AgGaSiS4 (space group I-4), Ag vacancy by HSE06 (remark: further charges may be stable) => (+1/0) defect level above the top of the valence band 0.06 eV, (+1/0) defect level below the bottom of the conduction band 3.50 eV, (0/-1) defect level above the top of the valence band 0.09 eV, (0/-1) defect level below the bottom of the conduction band 3.47 eV
CdZn₃Se₄ (space group P4̄m2), selenium vacancy, on the 2g position, fractional coordinates 0, 0.5, 0.14 by r²SCAN+rVV10 with HSE06 band edges (remark: further charges may be stable) => (+2/0) defect level above the top of the valence band 0.70 eV, (+2/0) defect level below the bottom of the conduction band 1.40 eV
SrSn₂Cl₆·5H₂O (space group C2/c), oxygen vacancy, 4e site (0, 0.22, 0.25) by r²SCAN+rVV10 with HSE06 band edges (remark: further charges may be stable) => (+2/0) defect level above the top of the valence band 1.13 eV, (+2/0) defect level below the bottom of the conduction band 3.69 eV
4H-SiC, interstitial nickel by r²SCAN with HSE06 band edges (remark: further charges may be stable) => (+2/+1) defect level above the top of the valence band 0.30 eV, (+2/+1) defect level below the bottom of the conduction band 2.84 eV, (+1/0) defect level above the top of the valence band 0.70 eV, (+1/0) defect level below the bottom of the conduction band 2.44 eV